First-principles data

r²SCAN predicts that a neutral germanium vacancy in Ga2GeO5 (Cmcm, No. 63) (germanium-rich environment) has a ΔEf without atomic relaxation of 12.88 eV and a change in net magnetisation of 2 μB. r²SCAN gives a neutral Fe vacancy in MnFe3Co4 (Im-3m) (Fe-rich) (remark: ends as Co on Fe's site beside a vacancy of Co) a ΔEf without atomic relaxation of 3.76 eV and a change in net magnetisation of -2.3 μB.